Simulation summary

We ran vdW-DF2 on Pd2Au8InSn (P-1) and found that its density of electronic states g(E) within roughly 0.4 eV on either side of the Fermi level is 0.316 states/eV per atom.
When glaserite-type Cs₃NaMo₂O₈ is calculated with DFT-r2SCAN, the root-mean-square displacement of oxygen along the c axis at 298 K is 0.187 Å and the √⟨u_⊥c²⟩ of O at 298 K is 0.191 Å.
We ran DFT-r2SCAN on CaTaF₇ (P2₁/m, no. 11) and found that its Ca-projected mean phonon frequency is 176 cm-1, its Ta-projected mean phonon frequency is 199 cm-1 and its F-projected mean phonon frequency is 331 cm-1.
When Na₂SrMgBi₂ (Pmc2₁, no. 26) is calculated with r2SCAN+rVV10, the elastic tensor component C44 is 15.3 GPa, the elastic tensor component C55 is 21.9 GPa and the elastic tensor component C66 is 6.9 GPa.
We ran r2SCAN+rVV10 on In₂Te₂S (I4₁md, no. 109) (remark: without LO-TO splitting) and found that its highest Γ-point phonon frequency is 336 cm-1.
When FeAuBi₄ (P2/m, no. 10) is calculated with PBEsol+DMFT, the largest lasting magnetic moment of any d shell in the paramagnetic regime is 1.070 μ_B, the highest instantaneous on-site magnetic moment of the d electrons is 1.955 μ_B and the mass enhancement m*/m is 2.153.
We ran DFT-HSE06 on MgNi₃(P₂O₇)₂ (P2₁/c, no. 14) and found that its calculated direct gap Eg^dir is 5.34 eV.
We ran DFT-r2SCAN on Sc₂RhCuGa₄ (Amm2, no. 38) and found that its relative increase in electrical resistivity with temperature at 300 K is 0.36 % per K, its resistivity ρ at T = 77 K is 4.7 micro-ohm cm, its lowest 8 nm nanowire resistivity among the three axes at 300 K is 31 micro-ohm cm, its electronic mean free path λ at T = 300 K weighted by contribution to the current is 6.3 nm, its Drude relaxation time at 300 K is 11 fs and its electron thermal conductivity ke at 300 K (WF law) is 25 W/mK.